First-principles data

## beta-As2Te3 (R-3m)
PET-MAD-S 1.6+D3(BJ) (machine-learned potential) results
volume of the unit cell (hexagonal axes): 424.9 Å³
number of atoms in the cell: 15

## Nb5Mo4Co (P4/mmm)
PBEsol results
unit cell volume (10 atoms): 158.5 Å³

## Cu3Se2 (P4mm)
PBEsol results
unit cell volume (5 atoms): 81.04 Å³

## Rb2NiF4 (I4/mmm)
r2SCAN+rVV10 results
volume of the unit cell: 223.4 Å³
number of formula units Z: 2
volume per atom: 15.96 Å³

## Heusler MnPd2Ge (Fm-3m)
optB86b-vdW results
volume of the unit cell: 235.7 Å³
number of formula units Z: 4

## FeO (Fm-3m)
r2SCAN results
unit-cell volume (Z = 4): 76.56 Å³

## Mg3ZnSc8Se16 (R3m)
r2SCAN+rVV10 results
unit cell volume (hexagonal axes): 2045 Å³
number of formula units Z: 3

## Ca8P5H (I-4)
r2SCAN results
conventional cell volume (Z = 2): 655.5 Å³

## MgHgTe2 (F-43m)
r2SCAN+rVV10 results
unit cell volume: 2179 Å³
number of formula units Z: 16

## hexagonal close-packed Li
CHGNet 0.3.0 (machine-learned potential) results
unit cell volume (2 atoms): 41.21 Å³
volume per atom: 20.61 Å³

## CuAu-ordered Ga2PAs
PET-OMat-S (machine-learned potential) results
volume of the unit cell: 89.15 Å³
number of formula units Z: 1

## YScO3 (R-3)
PBEsol results
unit cell volume (hexagonal axes, Z = 6): 384.6 Å³

## YOCl (I4/mmm)
optB86b-vdW results
cell volume V (Z = 4): 252.7 Å³
volume per atom: 21.06 Å³

## CsPbClF2 (I4mm)
r2SCAN+rVV10 results
cell volume V (10 atoms): 236.0 Å³

## Mg3CdSe4 (P-43m)
revPBE+D3(BJ) results
cell volume (8 atoms): 211.4 Å³
volume per atom: 26.43 Å³

## ZrSi2O6 (C2/c)
r2SCANh results
cell volume (72 atoms): 951.8 Å³

## Ga3AlAs4 (Cm)
MACE-MPA-0 (machine-learned potential) results
unit cell volume: 377.2 Å³
number of atoms in the cell: 16

## Hf3ZrRh2 (P4/mmm)
PET-OMAD-S (machine-learned potential) results
unit cell volume: 110.5 Å³
number of formula units Z: 1

## ZrMoPBr (Pmm2)
PBE results
unit cell volume (Z = 1): 86.39 Å³
volume per atom: 21.60 Å³

## wurtzite ZnS (P6_3mc)
PBEsol results
unit cell volume (4 atoms): 76.68 Å³

## Cu2SiSTe2 (I4mm)
PBEsol results
unit cell volume: 242.8 Å³
number of atoms in the cell: 12
volume per atom: 20.24 Å³

## BiGaO3 (R3c)
r2SCAN results
cell volume V (hexagonal axes, Z = 6): 364.7 Å³

## AgNiO2 (C2/m)
r2SCAN results
conventional cell volume (8 atoms): 90.72 Å³
volume per atom: 11.34 Å³

## Cs4NiAs2Cl12 (R-3m)
PBEsol results
unit cell volume (hexagonal axes, Z = 3): 1576 Å³